First-principles data

[HSE] Cu2ZnBr4 (copper zinc bromide) [I-42m], (101) surface, 5.0 Å film: computed Eg = 3.63 eV
[r2SCAN+D3(BJ)] TiMo3S6Te2 [P3m1], +1.6% biaxial strain in the (0001) plane, other dimensions held: computed Eg = 0.00 eV
[optB88-vdW] InSeBr [P3m1]: computed Eg = 1.40 eV
[HSE] K3HgF6 (potassium mercury fluoride) [P2_1/c]: computed Eg = 1.49 eV
[HSE] Cs2LiPS4 [Fddd]: computed Eg = 3.86 eV
[GGA-PBEsol] HfV4CN4 [R3m]: computed Eg = 0.00 eV
[HSE] Ba3Sb2S7 [C2/c]: computed Eg = 2.77 eV
[GGA-PBEsol] ZrNbGa [P4/nmm]: computed Eg = 0.00 eV
[an optimally tuned hybrid with spin-orbit coupling] kyawthuite (BiSbO4) [C2/c]: computed Eg = 4.57 eV
[HSE] Ag-Cd compound Ag7Cd [Fmmm], on the lattice of Ag7In: computed Eg = 0.00 eV
[HSE] ScNb3O6 (scandium niobium oxide) [P6_322]: computed Eg = 1.91 eV
[HSE] MgMn6Nb4O18 (magnesium manganese niobium oxide) [P3]: computed Eg = 1.26 eV